First-principles data

DFT (r2SCAN) run on lead tin zinc selenide Pb2SnZnSe4 (space group #6) finished: mean distance from the Se site to its first shell of neighbours = 2.697 Å